r²SCAN+rVV10 predicts that Cs2AgSb (Cmcm) has a unit cell volume (Z = 4) of 653.0 Å³ and a volume per atom of 40.81 Å³. PET-MAD-S 1.6 (machine-learned potential) predicts that ZrTi2C3 (P-3m1, trigonal) has a unit cell volume of 67.28 Å³ and a number of formula units Z of 1. DFT-PBEsol gives Au2PbSnTe4 (I-4, tetragonal) a unit cell volume (16 atoms) of 561.0 Å³. DFT-r2SCAN gives Ni3Mo2N4 (C2/m) a unit cell volume of 174.2 Å³ and a number of formula units Z of 2. DFT-PBEsol predicts that Ti6Ga2O (Fm-3m) has a unit cell volume (Z = 4) of 517.5 Å³. WC gives MgBe3Se4 (P-43m, cubic) a unit cell volume of 153.5 Å³, a number of atoms in the cell of 8 and a volume per atom of 19.18 Å³. mBEEF gives Pb2CdSnSe4 (P2/m, monoclinic) a unit cell volume (Z = 1) of 218.7 Å³. DFT-PBEsol gives Cu7In (Fm-3m, cubic) a unit cell volume (32 atoms) of 400.5 Å³ and a volume per atom of 12.52 Å³.